CoFeVO5 (space group P-1); r2SCAN+U; cell volume V (Z = 4) 360.3 Å³
ZnMgSSe (space group R3m, no. 160); PBEsol; cell volume V (hexagonal axes) 268.6 Å³; number of formula units Z 3; volume per atom 22.38 Å³
TaRb3Te4 (space group I-43m, no. 217); PBEsol; unit-cell volume 661.7 Å³; number of formula units Z 2
RuCr2 (space group P-3m1, no. 164); MACE-MPA-0 (machine-learned potential); cell volume 76.49 Å³; number of atoms in the cell 6
Mn3TiP2 (space group C2/m, no. 12); r2SCAN; unit cell volume 465.5 Å³; number of atoms in the cell 36
Cd2BeO3 (space group Cmc2_1, no. 36); HSE06; cell volume (Z = 4) 289.4 Å³
PdFe4Ni4S8 (space group F-43m, no. 216); r2SCAN; unit cell volume (Z = 4) 1093 Å³
MnFe2PdB2 (space group Cmm2); SevenNet-l3i5 (machine-learned potential); unit cell volume (Z = 4) 240.6 Å³; volume per atom 10.02 Å³
ordered AlAs0.5P0.5 (space group P-4m2, no. 115); GFN1-xTB (tight binding); volume of the conventional unit cell 85.79 Å³; number of atoms in the cell 4
θ-copper dialuminide (space group I4/mcm, no. 140); r2SCAN+D4; unit cell volume (Z = 4) 170.6 Å³; volume per atom 14.22 Å³
A15 Ta3Si (space group Pm-3n, no. 223); MS1; conventional cell volume (8 atoms) 130.5 Å³; volume per atom 16.32 Å³
wurtzite indium(III) arsenide (space group P6_3mc, no. 186); SevenNet-l3i5+D3(BJ) (machine-learned potential); unit cell volume (4 atoms) 114.1 Å³; volume per atom 28.52 Å³
SiSn (space group F-43m, no. 216); PBEsol; cell volume 215.7 Å³; number of formula units Z 4
TlAu3K2 (space group R-3m, no. 166); PBE; cell volume (hexagonal axes, Z = 3) 478.3 Å³; volume per atom 26.57 Å³
La3O8 (space group P-62m); PBEsol; cell volume (Z = 1) 193.7 Å³
Cu2ZnSiS4 (CZSiS) (space group Pc, no. 7); MACE-MPA-0 (machine-learned potential); unit cell volume 295.6 Å³; number of formula units Z 2
EuRu4Sb12 (space group Im-3); r2SCAN; unit cell volume 815.0 Å³; number of atoms in the cell 34
IrNaCs2Cl6 (space group Fm-3m, no. 225); r2SCAN; unit cell volume (40 atoms) 1097 Å³
PtPdMgGe2 (space group I-4m2, no. 119); r2SCAN+SOC; unit cell volume (Z = 2) 179.2 Å³
ordered Cd0.5Mg0.5S (space group P3m1, no. 156); PBE; unit cell volume (4 atoms) 98.22 Å³
AlGaNP (space group R3m, no. 160); r2SCAN; unit cell volume (hexagonal axes) 186.2 Å³; number of formula units Z 3
Ti7Mn2N9 (space group Fm-3m, no. 225); r2SCAN; conventional cell volume 2069 Å³; number of atoms in the cell 216
ordered GaSe0.875S0.125 (space group Cm, no. 8); PBE+D3(BJ); unit cell volume (32 atoms) 770.3 Å³
BiLa3Se2 (space group P-3m1, no. 164); PBEsol; unit cell volume 178.6 Å³; number of atoms in the cell 6